We ran r²SCAN on SrCaRh4Sn4 in Cmmm and found that its volume of the conventional unit cell is 443.3 Å³, its number of atoms in the cell is 20 and its volume per atom is 22.17 Å³.
We ran PET-OMAD-S (machine-learned potential) on Sb3GaS4Te2 in Cm, #8 and found that its volume of the conventional unit cell is 622.8 Å³ and its number of atoms in the cell is 20.
When NbIrCuAl in P-43m is calculated with BEEF-vdW, the volume of the conventional unit cell (Z = 4) is 244.6 Å³.
When LiTbW2O8 in P1, #1 is calculated with r²SCAN, the volume of the conventional unit cell is 145.9 Å³ and the number of formula units Z is 1.
When Sn2ZnSeTe2 in P3m1, #156 is calculated with GGA-PBE, the volume of the conventional unit cell is 184.5 Å³ and the number of formula units Z is 1.
When CsCl-type LaTl in Pm-3m, #221 is calculated with DFT-LDA, the volume of the conventional unit cell is 58.19 Å³, the number of atoms in the cell is 2 and the volume per atom is 29.09 Å³.
When Hf2Ti4CN5 in P3m1 is calculated with PET-MAD-S 1.6 (machine-learned potential), the volume of the conventional unit cell (Z = 1) is 124.7 Å³ and the volume per atom is 10.39 Å³.
We ran r²SCAN on CrPd4Au in Pmmm and found that its volume of the conventional unit cell (6 atoms) is 91.32 Å³ and its volume per atom is 15.22 Å³.
When CaAl2Bi2 in P63/mmc is calculated with r²SCAN, the volume of the conventional unit cell (10 atoms) is 304.1 Å³.
We ran r²SCAN on TiRu2Ni3Al4 in P4mm and found that its volume of the conventional unit cell (10 atoms) is 127.3 Å³.
When InGaAlAs3 in P3m1, #156 is calculated with GGA-PBEsol, the volume of the conventional unit cell (Z = 1) is 147.3 Å³.
We ran r²SCAN on Ga7NSb6 in R3m, #160 and found that its volume of the conventional unit cell (hexagonal axes, 42 atoms) is 1109 Å³.
We ran GGA-PBEsol on BeMn3Te4 in P3m1, #156 (remark: not the ground state) and found that its volume of the conventional unit cell (Z = 1) is 224.7 Å³.
When YPdCu4 in F-43m, #216 is calculated with r²SCAN, the volume of the conventional unit cell is 345.1 Å³ and the number of atoms in the cell is 24.
We ran SOGGA on Zr2NbVN4 in P1 and found that its volume of the conventional unit cell is 85.77 Å³ and its number of formula units Z is 1.
We ran MACE-MPA-0 (machine-learned potential) on Nb6InSn in Pm-3, #200 and found that its volume of the conventional unit cell is 152.3 Å³ and its number of formula units Z is 1.
We ran MACE-MPA-0 (machine-learned potential) on one-dimensional long-period superstructure PdCu3 in P4/mmm, #123 and found that its volume of the conventional unit cell (Z = 7) is 361.7 Å³.
We ran PET-OMat-S (machine-learned potential) on LaIr in C2/m, #12 and found that its volume of the conventional unit cell is 251.8 Å³, its number of atoms in the cell is 8 and its volume per atom is 31.47 Å³.
When Ta2Ag in P-3m1 is calculated with PET-OMat-S (machine-learned potential), the volume of the conventional unit cell (Z = 1) is 54.57 Å³.
We ran WC on InGa2Sn in Fm-3m and found that its volume of the conventional unit cell (Z = 4) is 354.9 Å³.
We ran MACE-MPA-0 (machine-learned potential) on FeSb2O6 in P-31c, #163 and found that its volume of the conventional unit cell (18 atoms) is 210.5 Å³.
We ran HSE on TaWRu3Co3 in P4mm, #99 and found that its volume of the conventional unit cell (Z = 1) is 102.3 Å³.
We ran rigid-ion Morse (force field) on ordered Zn2Sn0.5Si0.5O4 in I-4, #82 and found that its volume of the conventional unit cell (28 atoms) is 346.6 Å³.
When CuMg3SbF5 in P21, #4 is calculated with r2SCAN+rVV10, the volume of the conventional unit cell is 1053 Å³ and the number of atoms in the cell is 80.